DFT results

Q: What does DFT (r2SCAN) give for the Ba₂Ta₆O₁₅(TeO₃)₂(111) surface (C2/m) (top layer O, then O, Te, O, Ba and O)?
A: The ESS − EV (filled surface states) is 0.31 eV and the mean tensile surface stress (τ11 + τ22)/2 is 1.8 N/m.

Task: estimate the r2SCAN+U result for the (001) surface of Fe(SO4)F (C2/c) (ending in half a plane of Fe over O).
Answer: ESS − EV (filled surface states) 0.53 eV and mean tensile surface stress (τ11 + τ22)/2 -0.4 N/m

Task: estimate the DFT (r2SCAN) result for the (100) surface of Ba2Si3O8 (P21) (ending in O over Ba).
Answer: ESS − EV (filled surface states) 0.70 eV, surface LUMO depth below the bulk conduction band minimum 0.14 eV and mean tensile surface stress (τ11 + τ22)/2 0.2 N/m

Q: What does DFT (r2SCAN) give for the YScGeO₅(100) surface (C2/c) (top layer O, then O and YScGeO)?
A: The ESS − EV (filled surface states) is 0.14 eV and the mean tensile surface stress (τ11 + τ22)/2 is 2.0 N/m.